Calculated properties

DFT (r2SCAN) predicts that tetragonal Y₂HfRh₅B₂ (P4/mbm) has a minimum Rh–B interatomic distance of 2.25 Å, a minimum Hf–Rh interatomic distance of 2.78 Å and a minimum Y–B interatomic distance of 2.80 Å.
DFT (r2SCAN) gives tetragonal Pd₃Pt₁₂Zn (P4/mmm) a d_NN(Pt–Pt) of 2.74 Å, a minimum Pt–Zn interatomic distance of 2.74 Å and a minimum Pd–Pt interatomic distance of 2.77 Å.
DFT (r2SCAN) predicts that hexagonal ZrCuAg (P-6m2) has a minimum Cu–Ag interatomic distance of 2.62 Å and a d_NN(Zr–Zr) of 2.85 Å.
r2SCAN+U predicts that monoclinic Li₄NiRuO₆ (C2) has a minimum Ni–O interatomic distance of 1.92 Å, a minimum Ru–O interatomic distance of 1.92 Å and a minimum Li–O interatomic distance of 2.03 Å.
DFT (r2SCAN) predicts that Rb3Nb(O2)4 (I-42m) has a d_NN(O–O) of 1.48 Å, a minimum Nb–O interatomic distance of 2.00 Å and a minimum Rb–O interatomic distance of 2.81 Å.
DFT (r2SCAN) gives monoclinic Cs₂Na₃InO₄ (P2₁/c) a minimum In–O interatomic distance of 2.07 Å, a minimum Na–O interatomic distance of 2.27 Å and a minimum Cs–O interatomic distance of 2.97 Å.
r2SCAN+rVV10 gives Na2MgZr2Te6 (C2/m) a minimum Zr–Te interatomic distance of 2.91 Å, a minimum Mg–Te interatomic distance of 2.96 Å and a minimum Na–Te interatomic distance of 3.15 Å.
r2SCAN+rVV10 predicts that C16H22Ce2O14P4 (P-1) has a minimum H–O interatomic distance of 0.97 Å, a minimum H–C interatomic distance of 1.08 Å, a d_NN(C–C) of 1.39 Å, a minimum P–O interatomic distance of 1.51 Å and a minimum Ce–O interatomic distance of 2.32 Å.
r2SCAN+rVV10 gives KH2SeI (Pmma) a minimum H–Se interatomic distance of 1.48 Å, a minimum H–I interatomic distance of 2.80 Å and a minimum K–Se interatomic distance of 3.41 Å.
r2SCAN+U gives monoclinic K₂GaPuBr₆ (P2₁/c) a minimum Pu–Br interatomic distance of 2.87 Å, a minimum Ga–Br interatomic distance of 3.09 Å and a minimum K–Br interatomic distance of 3.30 Å.
DFT (r2SCAN) gives orthorhombic SrAu₅In₂ (Immm) a minimum Au–In interatomic distance of 2.70 Å and a minimum Sr–Au interatomic distance of 3.33 Å.
r2SCAN+rVV10 gives monoclinic C₂₀H₁₈FeO (P2₁) a minimum H–C interatomic distance of 1.07 Å, a d_NN(C–C) of 1.20 Å, a minimum C–O interatomic distance of 1.43 Å and a minimum Fe–C interatomic distance of 2.02 Å.
DFT (r2SCAN) gives tetragonal Pt₇AuBi₂Sb₂ (I4/mmm) a minimum Pt–Sb interatomic distance of 2.60 Å, a minimum Pt–Bi interatomic distance of 2.78 Å and a minimum Pt–Au interatomic distance of 2.82 Å.
DFT (r2SCAN) predicts that hexagonal Ba₂InAlO₅ (P6₃/mmc) has a minimum Al–O interatomic distance of 1.72 Å, a minimum In–O interatomic distance of 2.14 Å and a minimum Ba–O interatomic distance of 2.69 Å.
r2SCAN+rVV10 predicts that C11H9N3 (P-1) has a minimum C–H interatomic distance of 1.08 Å, a minimum C–N interatomic distance of 1.16 Å and a d_NN(C–C) of 1.37 Å.
r2SCAN+U predicts that rhombohedral Li₂CrTc₃O₈ (R3m) has a minimum Li–O interatomic distance of 1.85 Å, a minimum Cr–O interatomic distance of 1.98 Å and a minimum Tc–O interatomic distance of 2.00 Å.